Calculated properties

NiPt2Fe (space group P4/mmm, No. 123) by DFT (r2SCAN) → magnetic moment per formula unit 5.14 μB
lepidocrocite-type VO(OH) (space group Cmc21, No. 36) by r²SCAN+rVV10 → magnetic moment per formula unit 0.00 μB
CaFeO2 (space group P4/mmm) by r²SCAN+SOC (remark: other calculations of this phase find no net moment) → magnetic moment per formula unit 4.00 μB
Ba2MnGa2O6 (space group R-3m, No. 166) by r²SCAN+rVV10 (remark: another spin order may be lower) → magnetic moment per formula unit 3.00 μB
MnFeCo3Ni3 (space group Cmmm, No. 65) by vdW-DF2 (remark: another spin order may be lower) → magnetic moment per formula unit 11.92 μB
Pd3B (space group Pnma) by DFT (r2SCAN) → magnetic moment per formula unit 0.00 μB
ScAlB4 (space group P6/mmm, No. 191) by DFT (r2SCAN) → magnetic moment per formula unit 0.00 μB
Rb2MnBr4 (space group I4/mmm) by rSCAN (remark: not the ground state) → magnetic moment per formula unit 5.00 μB
Al2VO5 (space group C2/c) by r²SCAN+U → magnetic moment per formula unit 0.00 μB
ScCuGe2 (space group P4/nmm, No. 129) by DFT (r2SCAN) → magnetic moment per formula unit 0.00 μB
MgCrSi4O10 (space group P4/ncc, No. 130) by PBEsol+SOC (remark: other calculations of this phase find no net moment) → magnetic moment per formula unit 4.0 μB
KTlFe2Br8 (space group P-1, No. 2) by r²SCAN+U+rVV10 → magnetic moment per formula unit 0.00 μB
NaMnBi (space group P4/nmm, No. 129) by hybrid DFT (HSE06) → magnetic moment per formula unit 0.00 μB
Ir4Co (space group I4/m, No. 87) by DFT (PBEsol) (remark: other calculations of this phase find no net moment) → magnetic moment per formula unit 1.46 μB
Aurivillius-phase BaBi2Ta2O9 (space group I4/mmm, No. 139) by DFT (r2SCAN) → magnetic moment per formula unit 0.00 μB
Rb2CdZnH2Te2 (space group Pmc21, No. 26) by r²SCAN+rVV10 → magnetic moment per formula unit 0.00 μB
YCo2Ni2B (space group C222) by DFT (PBEsol) (remark: doubtful; another spin order may be lower) → magnetic moment per formula unit 0.65 μB
AlSn2Bi (space group P-1, No. 2) by r²SCAN+rVV10 → magnetic moment per formula unit 0.00 μB
MgCoGe (space group P4/nmm) by DFT (r2SCAN) → magnetic moment per formula unit 0.00 μB
BaMn6O12 (space group C2/m, No. 12) by r²SCAN+U → magnetic moment per formula unit 0.00 μB
Cu2CdO3 (space group Pmmn, No. 59) by DFT (r2SCAN) → magnetic moment per formula unit 0.00 μB
Zn5OS4 (space group I-4, No. 82) by r²SCAN+rVV10 → magnetic moment per formula unit 0.00 μB
B20 MnSi (space group P213, No. 198) by AM05+SOC → magnetic moment per formula unit 0.98 μB
ZrF4 (space group I41/amd) by r²SCAN+rVV10 → magnetic moment per formula unit 0.00 μB
Ca4Cr6MoO16 (space group Fmm2) by PBE+U → magnetic moment per formula unit 0.00 μB
Tl2SrSb2Se5 (space group R3m, No. 160) by DFT (r2SCAN) → magnetic moment per formula unit 0.00 μB
NaAg3O2 (space group Ibam, No. 72) by DFT (r2SCAN) → magnetic moment per formula unit 0.00 μB
Mn3FeNi4 (space group P4/mmm, No. 123) by DFT (PBEsol) (remark: another spin order may be lower) → magnetic moment per formula unit 16.20 μB
Fe9Rh3B4 (space group Pm, No. 6) by DFT (PBE) → magnetic moment per formula unit 20.78 μB
BaSrMn2Sn2Sb2 (space group Amm2, No. 38) by DFT (r2SCAN) (remark: another spin order may be lower) → magnetic moment per formula unit 8.39 μB
GaSi3N5 (space group Pna21, No. 33) by DFT (r2SCAN) → magnetic moment per formula unit 0.00 μB
Ba4AlSi3 (space group Pmm2, No. 25) by DFT (r2SCAN) (remark: the magnetic order is undecided) → magnetic moment per formula unit 0.70 μB